1. SiC (space group Pbam): DFT-r2SCAN CB to CB+1 separation ΔE at the CBM k-point 1.65 eV, minimum VB1–VB2 splitting over states near the VBM 0.01 eV, effective hole mass m_h* along the direction of smallest mass 0.51 m_0, hole effective mass in the heaviest direction 1.77 m_0, energy separation between the VBM and the opposite-spin valence band edge 0.00 eV, energy separation between the highest and second-highest valence bands at the VBM k-point 0.06 eV [lab value: SiC (alpha, wurtzite, P63mc): hole mass = 1 m_e (300 K)]
2. monoclinic Zn2SbB3O9 (space group No. 15): r²SCAN+rVV10 CB to CB+1 separation ΔE at the CBM k-point 0.92 eV, minimum VB1–VB2 splitting over states near the VBM 0.00 eV, effective hole mass m_h* along the direction of smallest mass 2.59 m_0, hole effective mass in the heaviest direction 14 m_0, energy separation between the VBM and the opposite-spin valence band edge 0.00 eV, energy separation between the highest and second-highest valence bands at the VBM k-point 0.14 eV